Calculated properties

When Cs2CaMn2Te4 (cesium calcium manganese telluride) (C2/m, No. 12) is calculated with PET-OMat-S (machine-learned potential), the volume of the unit cell (18 atoms) is 684.1 Å³.
We ran r²SCAN on Ir2SnB (Pmmn) and found that its unit cell volume (8 atoms) is 116.4 Å³.
We ran r²SCAN on Cd5SSeTe3 (Cm, No. 8) and found that its unit cell volume (20 atoms) is 634.9 Å³ and its volume per atom is 31.75 Å³.
We ran r²SCAN on BaZrN2 (P4/nmm) (remark: doubtful: two programs disagree under PBEsol) and found that its unit cell volume (8 atoms) is 146.2 Å³ and its volume per atom is 18.27 Å³.
We ran OFR2 on Ti2AuH2 (titanium gold hydride) (I4/mmm, No. 139) and found that its volume of the conventional unit cell is 107.7 Å³, its number of atoms in the cell is 10 and its volume per atom is 10.77 Å³.
When CoCu (P-3m1) is calculated with MEAM (force field), the unit cell volume is 45.92 Å³ and the number of formula units Z is 2.
When NaAgSiS3 (C2221, No. 20) is calculated with r2SCAN+rVV10, the unit cell volume (Z = 4) is 522.5 Å³.
When Sr2HfTiO6 (strontium hafnium titanium oxide) (I4/m, No. 87) is calculated with MACE-MPA-0+D3(BJ) (machine-learned potential), the cell volume is 256.8 Å³ and the number of formula units Z is 2.
We ran HSE06 on intermetallic MgAu2In (Fm-3m, No. 225) and found that its volume of the unit cell is 299.4 Å³ and its number of formula units Z is 4.
We ran rev-vdW-DF2 on intermetallic LaIn3 (Pm-3m, No. 221) and found that its unit cell volume is 109.4 Å³, its number of atoms in the cell is 4 and its volume per atom is 27.35 Å³.
When La3TiO (lanthanum titanium oxide) (Pm-3m, No. 221) is calculated with r2SCAN+rVV10, the unit-cell volume is 129.0 Å³ and the number of formula units Z is 1.
We ran r²SCAN on Cd2C (cadmium carbide) (Fm-3m, No. 225) and found that its volume of the unit cell is 197.9 Å³ and its number of atoms in the cell is 12.